Computed values

When Ti2NbGa in Cmcm is calculated with DFT-r2SCAN, the plasma frequency is 3.12 eV, the rms Fermi velocity is 2.81 ×10⁵ m/s, the resistivity times mean free path is 15.0 ×10⁻¹⁶ Ω m², the lowest plasma frequency is 3.03 eV, the highest plasma frequency is 3.18 eV and the resistivity times mean free path along best axis is 14.6 ×10⁻¹⁶ Ω m². When TiCoAl2 in Cmcm, orthorhombic is calculated with DFT-r2SCAN, the plasma frequency is 3.64 eV, the rms Fermi velocity is 3.67 ×10⁵ m/s, the resistivity times mean free path is 14.6 ×10⁻¹⁶ Ω m², the lowest plasma frequency is 2.84 eV, the highest plasma frequency is 4.08 eV and the resistivity times mean free path along best axis is 11.9 ×10⁻¹⁶ Ω m². When PdAu2Bi in Pmmn is calculated with DFT-r2SCAN, the plasma frequency is 4.72 eV, the rms Fermi velocity is 7.52 ×10⁵ m/s, the resistivity times mean free path is 17.2 ×10⁻¹⁶ Ω m², the lowest plasma frequency is 4.05 eV, the highest plasma frequency is 5.30 eV and the resistivity times mean free path along best axis is 14.3 ×10⁻¹⁶ Ω m². When Ca3Mg2In4 in C2/m is calculated with DFT-r2SCAN, the plasma frequency is 2.93 eV, the rms Fermi velocity is 5.38 ×10⁵ m/s, the resistivity times mean free path is 32.4 ×10⁻¹⁶ Ω m², the lowest plasma frequency is 2.54 eV, the highest plasma frequency is 3.29 eV and the resistivity times mean free path along best axis is 25.8 ×10⁻¹⁶ Ω m². We ran DFT-r2SCAN on W2Rh3Ir3 in Amm2 and found that its plasma frequency is 4.34 eV, its rms Fermi velocity is 3.99 ×10⁵ m/s, its resistivity times mean free path is 11.4 ×10⁻¹⁶ Ω m², its lowest plasma frequency is 4.26 eV, its highest plasma frequency is 4.39 eV and its resistivity times mean free path along best axis is 11.1 ×10⁻¹⁶ Ω m². We ran DFT-r2SCAN on PrMg12 in I4/mmm and found that its plasma frequency is 4.23 eV, its rms Fermi velocity is 7.00 ×10⁵ m/s, its resistivity times mean free path is 20.8 ×10⁻¹⁶ Ω m², its lowest plasma frequency is 3.50 eV, its highest plasma frequency is 5.39 eV and its resistivity times mean free path along best axis is 13.8 ×10⁻¹⁶ Ω m². We ran DFT-r2SCAN on Ba2IrZn3Sn4 in P-4m2, tetragonal and found that its plasma frequency is 4.42 eV, its rms Fermi velocity is 6.18 ×10⁵ m/s, its resistivity times mean free path is 17.2 ×10⁻¹⁶ Ω m², its lowest plasma frequency is 2.41 eV, its highest plasma frequency is 5.14 eV and its resistivity times mean free path along best axis is 13.1 ×10⁻¹⁶ Ω m². We ran DFT-r2SCAN on SrIr2Ga2B in P4/mmm, tetragonal and found that its plasma frequency is 3.46 eV, its rms Fermi velocity is 4.02 ×10⁵ m/s, its resistivity times mean free path is 19.6 ×10⁻¹⁶ Ω m², its lowest plasma frequency is 3.28 eV, its highest plasma frequency is 3.79 eV and its resistivity times mean free path along best axis is 19.2 ×10⁻¹⁶ Ω m². When Y4SiTeS2 in P2/m, monoclinic is calculated with DFT-r2SCAN, the plasma frequency is 3.66 eV, the rms Fermi velocity is 6.30 ×10⁵ m/s, the resistivity times mean free path is 24.2 ×10⁻¹⁶ Ω m², the lowest plasma frequency is 2.90 eV, the highest plasma frequency is 4.24 eV and the resistivity times mean free path along best axis is 19.1 ×10⁻¹⁶ Ω m². When CsCu3MnSe4 in P21/m, monoclinic is calculated with DFT-r2SCAN, the plasma frequency is 1.00 eV, the rms Fermi velocity is 1.75 ×10⁵ m/s, the resistivity times mean free path is 97.2 ×10⁻¹⁶ Ω m², the lowest plasma frequency is 0.60 eV, the highest plasma frequency is 1.33 eV and the resistivity times mean free path along best axis is 61.5 ×10⁻¹⁶ Ω m². When Ba2Pd4InBi3 in P-4m2, tetragonal is calculated with r2SCAN+rVV10, the plasma frequency is 3.95 eV, the rms Fermi velocity is 5.23 ×10⁵ m/s, the resistivity times mean free path is 17.4 ×10⁻¹⁶ Ω m², the lowest plasma frequency is 2.40 eV, the highest plasma frequency is 4.53 eV and the resistivity times mean free path along best axis is 13.4 ×10⁻¹⁶ Ω m². When ZrNi4Al3 in R-3m, rhombohedral is calculated with DFT-r2SCAN, the plasma frequency is 4.53 eV, the rms Fermi velocity is 4.17 ×10⁵ m/s, the resistivity times mean free path is 11.0 ×10⁻¹⁶ Ω m², the lowest plasma frequency is 4.10 eV, the highest plasma frequency is 4.73 eV and the resistivity times mean free path along best axis is 10.6 ×10⁻¹⁶ Ω m².